Computed values

LaMoO4Cl (C2/m) / r2SCAN meta-GGA / electrons per atom (filled shells, O 2p) 4.7 / band centre from the valence band top (filled shells, O 2p) -2.57 eV / electrons per atom (filled shells, Cl 3p) 5.4 / band centre from the valence band top (filled shells, Cl 3p) -0.76 eV
AuPt₄Sr₂Sb₃ (P-4m2) / r2SCAN meta-GGA / electrons per atom (filled shells, Pt 5d) 9.2 / band centre from the Fermi level (filled shells, Pt 5d) -3.38 eV / electrons per atom (filled shells, Au 5d) 9.8 / band centre from the Fermi level (filled shells, Au 5d) -4.29 eV / electrons per atom (filled shells, Sb 5s) 1.7 / band centre from the Fermi level (filled shells, Sb 5s) -10.15 eV
Zn₃FeTi₈ (P4/mmm) / r2SCAN meta-GGA / electrons per atom (filled shells, Ti 3d) 3.0 / band centre from the Fermi level (filled shells, Ti 3d) -1.44 eV / electrons per atom (filled shells, Fe 3d) 7.0 / band centre from the Fermi level (filled shells, Fe 3d) -1.85 eV / electrons per atom (filled shells, Zn 3d) 9.9 / band centre from the Fermi level (filled shells, Zn 3d) -7.35 eV
C4H12N2O13Sr2 (P-1) / r2SCAN+rVV10 / electrons per atom (filled shells, C 2p) 2.5 / band centre from the valence band top (filled shells, C 2p) -4.30 eV / electrons per atom (filled shells, O 2p) 4.7 / band centre from the valence band top (filled shells, O 2p) -3.12 eV / electrons per atom (filled shells, N 2p) 1.8 / band centre from the valence band top (filled shells, N 2p) -8.09 eV
Ni₂YbF₈ (C2) / r2SCAN+U / electrons per atom (filled shells, F 2p) 5.6 / band centre from the valence band top (filled shells, F 2p) -3.09 eV
Rh8GeSb2 (Immm) / r2SCAN meta-GGA / electrons per atom (filled shells, Sb 5s) 1.5 / band centre from the Fermi level (filled shells, Sb 5s) -10.36 eV / electrons per atom (filled shells, Sb 5p) 3.2 / band centre from the Fermi level (filled shells, Sb 5p) -4.47 eV
K2PaTeO6 (P4mm) / r2SCAN meta-GGA / electrons per atom (filled shells, K 3p) 6.0 / band centre from the Fermi level (filled shells, K 3p) -13.47 eV / electrons per atom (filled shells, Pa 6d) 1.7 / band centre from the Fermi level (filled shells, Pa 6d) -4.68 eV / electrons per atom (filled shells, Pa 5f) 1.5 / band centre from the Fermi level (filled shells, Pa 5f) -3.60 eV
In₂PdMg₅ (I4/mmm) / r2SCAN meta-GGA / electrons per atom (filled shells, Pd 4d) 9.6 / band centre from the Fermi level (filled shells, Pd 4d) -3.09 eV / electrons per atom (filled shells, In 5s) 1.4 / band centre from the Fermi level (filled shells, In 5s) -5.57 eV / electrons per atom (filled shells, In 5p) 2.9 / band centre from the Fermi level (filled shells, In 5p) -3.12 eV
LaRu (Pnma) / r2SCAN meta-GGA / electrons per atom (filled shells, La 5d) 2.1 / band centre from the Fermi level (filled shells, La 5d) -1.94 eV / electrons per atom (filled shells, La 4f) 0.2 / band centre from the Fermi level (filled shells, La 4f) -1.61 eV / electrons per atom (filled shells, Ru 4d) 7.3 / band centre from the Fermi level (filled shells, Ru 4d) -2.38 eV
Pd₃RuY₄ (P4/mmm) / r2SCAN meta-GGA / electrons per atom (filled shells, Y 4d) 2.0 / band centre from the Fermi level (filled shells, Y 4d) -2.35 eV / electrons per atom (filled shells, Ru 4d) 7.5 / band centre from the Fermi level (filled shells, Ru 4d) -1.77 eV / electrons per atom (filled shells, Pd 4d) 9.3 / band centre from the Fermi level (filled shells, Pd 4d) -3.42 eV
Pd₂CuBaF₈ (P-1) / r2SCAN+U / electrons per atom (filled shells, F 2p) 5.7 / band centre from the valence band top (filled shells, F 2p) -4.27 eV
MgNi2P2 (I4/mmm) / r2SCAN meta-GGA / electrons per atom (filled shells, Ni 3d) 8.9 / band centre from the Fermi level (filled shells, Ni 3d) -2.68 eV / electrons per atom (filled shells, P 3p) 4.0 / band centre from the Fermi level (filled shells, P 3p) -5.47 eV
GaLa₃P (C2/m) / r2SCAN+rVV10 / electrons per atom (filled shells, Ga 4p) 2.2 / band centre from the Fermi level (filled shells, Ga 4p) -1.11 eV / electrons per atom (filled shells, P 3p) 3.7 / band centre from the Fermi level (filled shells, P 3p) -2.60 eV
AgPd₃ (Cmmm) / r2SCAN meta-GGA / electrons per atom (filled shells, Pd 4d) 9.3 / band centre from the Fermi level (filled shells, Pd 4d) -2.25 eV / electrons per atom (filled shells, Ag 4d) 9.8 / band centre from the Fermi level (filled shells, Ag 4d) -4.16 eV
PuUK₂O₆ (Fm-3m) / r2SCAN+U / electrons per atom (filled shells, Pu 6d) 1.4 / band centre from the valence band top (filled shells, Pu 6d) -3.44 eV / electrons per atom (filled shells, Pu 5f) 4.8 / band centre from the valence band top (filled shells, Pu 5f) -1.39 eV / electrons per atom (filled shells, O 2p) 4.7 / band centre from the valence band top (filled shells, O 2p) -2.68 eV
BaMgRhIn3 (Pmma) / r2SCAN meta-GGA / electrons per atom (filled shells, In 5p) 2.4 / band centre from the Fermi level (filled shells, In 5p) -2.35 eV